r²SCAN predicts that YGe2 (space group Cmmm) has a tensile modulus of 83.4 GPa, a lateral contraction ratio ν of 0.32, a volumetric mass density of 6.07 g/cm3 and a bulk modulus of elasticity of 74.9 GPa. r2SCAN+rVV10 gives amorphous C83N9Si8 at 2.709 g/cm³ (remark: a learned potential made the glass) a tensile modulus of 354.117 GPa, an average coordination number of 3.302, an average bond length of 1.532 Å, a ΔEf of 0.439 eV atom⁻¹ and a pressure (p) of 4.358 GPa. r2SCAN+rVV10 predicts that melt-quenched amorphous Si₀.₂₂C₀.₄₄H₀.₃₄ (ρ = 2.087 g/cm³) (remark: a learned potential made the glass) has a tensile modulus of 132.840 GPa, an average bond length of 1.815 Å, a ΔEf of 0.106 eV atom⁻¹ and a pressure (p) of 0.595 GPa. r²SCAN predicts that gadolinium iron boride (GdFeB₄) (space group Pbam) has a tensile modulus of 415 GPa, a lateral contraction ratio ν of 0.14, a volumetric mass density of 7.27 g/cm3, a bulk modulus of elasticity of 190 GPa, an AU of 0.13 and a K/μ of 1.05. r2SCAN+rVV10 predicts that melt-quenched amorphous Si₀.₅₈C₀.₄₂ (ρ = 2.380 g/cm³) (remark: a learned potential made the glass) has a tensile modulus of 171.711 GPa, an average bond length of 2.001 Å, a ΔEf of 0.299 eV atom⁻¹ and a pressure (p) of -8.784 GPa.